- CsNbS₃ in P6₃mc: hybrid DFT (HSE06) theoretical band-gap energy 1.12 eV
- Lu3Ni2CuGa3 in P-62m, no spin: DFT (r2SCAN) average volume per atom 16.9 Å3/atom
- GaSe, sheet, two layers, parallel, Se over Ga: r2SCAN+D3(BJ) interlayer binding energy of the bilayer 0.253 J/m²
- AgMo3 in Pm-3m: EAM (force field) lowest q = 0 optical phonon frequency ν_opt (minus sign if imaginary) 130.8 cm^-1
- HgTh₂N₂Te₂ in P4₂/nmc: hybrid DFT (HSE06) theoretical direct band gap 1.77 eV, crystal density 9.12 g/cm3, energy above the convex hull of competing phases 49 meV/atom
- BaCaSi in Pnma: LAK crystal density 3.41 g/cm3, energy above the convex hull of competing phases 8 meV/atom
- Nb2Pd in Fmmm: DFT (r2SCAN) formation enthalpy -0.24 eV atom⁻¹
- indium monosulfide in R3m, two-dimensional crystal, 2-layer-thick film: PET-OMat-S+D3(BJ) (machine-learned potential) cleavage energy 0.32 J/m²